Crystal  Space group  Theory  Incompressibility [GPa]
Na3U2TiN6  C2/m  DFT-r2SCAN  111